Simulation summary

TiAl2 [Pmmn], +1.5% biaxial strain in the (001) plane, other dimensions held
functional: PET-OMAD-S (machine-learned potential)
energy relative to the unstrained cell: 5.149 meV/atom
mean in-plane stress, positive in tension: 3.029 GPa

GaAlN2 [P-4m2], +1.6% biaxial strain in the (001) plane, other dimensions held
functional: DFT-PBEsol
energy relative to the unstrained cell: 7.166 meV/atom
mean in-plane stress, positive in tension: 6.488 GPa

rhombohedral ordered Mg0.5Cd0.5S0.5Se0.5 [R3m], uniaxial strain ε = +1.5% along [0001]
functional: DFT-PBEsol
energy relative to the unstrained cell: 1.123 meV/atom
uniaxial stress, positive in tension: 0.960 GPa

chalcopyrite ZnGeAs2 [I-42d], +2.4% biaxial strain in the (110) plane
functional: DFT (LDA)
energy relative to the unstrained cell: 11.55 meV/atom
mean in-plane stress, positive in tension: 3.480 GPa